DFT results

Within SG4, Sn₃GeSi₂ (Imm2) is found to have a volume of the conventional unit cell (12 atoms) of 326.2 Å³. Within HSE06, ZnHfTa2O8 (P-421m) is found to have a volume of the unit cell (24 atoms) of 283.2 Å³ and a volume per atom of 11.80 Å³.